First-principles data

| crystal | space group | case | theory | remark | formation energy [eV per atom] |
|---|---|---|---|---|---|
| V2CoNiSi2 (vanadium cobalt nickel silicide) | P-6m2 | 1/1 SL | LDA | doubtful: it includes the strain energy of another functional's geometry | -0.57 |
| RbScTe2 (rubidium scandium telluride) | R-3m | - | r2SCANh | - | -1.52 |